Calculated properties

GeTe₂ (space group Ibam)
functional: rev-vdW-DF2
energy of the isolated chain relative to the most stable bulk phase: 311.7 meV/Å